First-principles data

formula & symmetry & method & result \\
\hline
hexagonal Y₂Cu₂Te & P-6m2 & r2SCAN & a-axis resistivity at 300 K 32 μΩ-cm; resistivity ρ_c at T = 300 K 270 μΩ-cm \\
tetragonal Zr₂Ag & I4/mmm & r2SCAN & a-axis resistivity at 300 K 29 μΩ-cm; resistivity ρ_c at T = 300 K 23 μΩ-cm \\
NiAs-type platinum monobismuthide & - & PBEsol + SOC & a-axis resistivity at 300 K 14 μΩ-cm; resistivity ρ_c at T = 300 K 20 μΩ-cm \\
hexagonal Y₃Rh₂AgIn₃ & P-62m & r2SCAN & a-axis resistivity at 300 K 47 μΩ-cm; resistivity ρ_c at T = 300 K 21 μΩ-cm \\
tetragonal Y₂Ru & I4/mcm & r2SCAN & a-axis resistivity at 300 K 46 μΩ-cm; resistivity ρ_c at T = 300 K 34 μΩ-cm \\
La2O & P4/mmm & r2SCAN & a-axis resistivity at 300 K 60 μΩ-cm; resistivity ρ_c at T = 300 K 53 μΩ-cm \\
hexagonal Y₃IrPt₂Sn₃ & P-62m & PBEsol + SOC & a-axis resistivity at 300 K 49 μΩ-cm; resistivity ρ_c at T = 300 K 16 μΩ-cm \\
orthorhombic BaPt₂Ga₄ & Immm & r2SCAN & a-axis resistivity at 300 K 11 μΩ-cm; resistivity ρ_b at T = 300 K 22 μΩ-cm; resistivity ρ_c at T = 300 K 28 μΩ-cm \\
tetragonal ZrCuSn₂ & P4/nmm & r2SCAN & a-axis resistivity at 300 K 24 μΩ-cm; resistivity ρ_c at T = 300 K 48 μΩ-cm \\
Y3Ag4Ge4 & Immm & r2SCAN & a-axis resistivity at 300 K 21 μΩ-cm; resistivity ρ_b at T = 300 K 37 μΩ-cm; resistivity ρ_c at T = 300 K 64 μΩ-cm \\
orthorhombic ZrVP & Pnma & r2SCAN & a-axis resistivity at 300 K 40 μΩ-cm; resistivity ρ_b at T = 300 K 49 μΩ-cm; resistivity ρ_c at T = 300 K 40 μΩ-cm \\
tetragonal CaIrSi₃ & I4mm & r2SCAN & a-axis resistivity at 300 K 36 μΩ-cm; resistivity ρ_c at T = 300 K 28 μΩ-cm \\
tetragonal Tb₂Au₂In & P4/mbm & r2SCAN & a-axis resistivity at 300 K 76 μΩ-cm; resistivity ρ_c at T = 300 K 32 μΩ-cm \\
tetragonal NiPt₃ & P4/mmm & PBEsol & a-axis resistivity at 300 K 7.5 μΩ-cm; resistivity ρ_c at T = 300 K 8.3 μΩ-cm \\
hexagonal SrPd₃Ag₂ & P6/mmm & r2SCAN & a-axis resistivity at 300 K 15 μΩ-cm; resistivity ρ_c at T = 300 K 7.3 μΩ-cm \\